First-principles data

When intermetallic LaAu₆Ga₄ in P-6m2, No. 187 is calculated with r2SCAN meta-GGA, the modulus of rigidity is 28.6 GPa, the modulus of elasticity in tension is 79.3 GPa, the Poisson ratio is 0.38, the crystallographic density Dx is 12.9 g cm⁻³, the modulus of hydrostatic compression is 114 GPa and the AU is 0.13.

We ran r2SCAN meta-GGA on titanium aluminum carbide (Ti₆Al₂C) in Fm-3m, No. 225 and found that its reflectance at a wavelength of 450 nm is 58 %, its reflectance at a wavelength of 550 nm is 49 %, its reflectance at a wavelength of 633 nm is 48 % and its reflectance at a wavelength of 650 nm is 48 %.

We ran r2SCAN meta-GGA on a (3 1 0) slab of C₄NNb₅ in I4/m, No. 87 and found that its WF is 3.49 eV.

We ran r²SCAN+rVV10 on CdFSTl in R-3m, No. 166 and found that its mh* (ab plane) is 4.6 m0 and its c-axis hole effective mass is 0.54 m0.

When Ba6AuZn5 in Cmmm is calculated with r2SCAN meta-GGA, the unscreened intraband plasma energy is 3.89 eV, the minimum unscreened plasma energy over polarizations is 3.74 eV, the first (lowest) plasmon energy is 3.43 eV, the transparency bandwidth above the plasmon resonance is 0.00 eV, the plasmonic quality factor −ε1/ε2 at 633 nm is 0.17 and the solar energy absorption of an opaque layer is 37 %.

When BrGa₃Li₄O₁₂Si₃ sodalite is calculated with r2SCAN meta-GGA, the static εr is 5.4.

We ran r2SCAN meta-GGA on vanadium chromium boride (VCrB₃) in Cmcm, No. 63 and found that its resistivity–mean free path product along the worst axis is 19.5 ×10⁻¹⁶ Ω m².

We ran r²SCAN+rVV10 on molybdenum telluride (MoTe₂) in P2₁/m, No. 11 (at 300 K) and found that its median group velocity of heat-carrying phonons along the direction of highest thermal conductivity is 2.2 km s⁻¹ and its median heat-carrier lifetime in the most thermally conductive direction is 25 ps.